Formula	Space group	System	Functional	Result
HfSrS3	No. 148	-	HSE12	computed smallest direct gap 3.811 eV; median energy of the optical transitions 7.069 eV
beta-TeO3	-	-	r2SCAN meta-GGA	computed smallest direct gap 1.980 eV
SnHf3O8	No. 215	on the lattice of Hf3GeO8	DFT (PBEsol)	computed smallest direct gap 4.141 eV
SiS2	No. 154	at 1.5 GPa	HISS	computed smallest direct gap 4.118 eV